DFT results

formula; space group; theory; absorptive part ε_2 of the interband dielectric function averaged from 800 to 2500 nm
Ba1 Bi1 Sc1; I4/mmm, tetragonal; r²SCAN+rVV10; 11
HfBi; Pmmn; r²SCAN+rVV10; 14
Ni1 Zn1 Zr1; P-62m, hexagonal; r2SCAN meta-GGA; 34
In2 Mg8 Rh1; Immm, orthorhombic; r2SCAN meta-GGA; 33
Fe1 Pt1; C2/m, monoclinic; r2SCAN meta-GGA; 34
Hf2TaB6; P6/mmm; r2SCAN meta-GGA; 21
BaCa3Cu; Pm-3m; r2SCAN meta-GGA; 27
Sc3CBi; Cmcm; r2SCAN meta-GGA; 15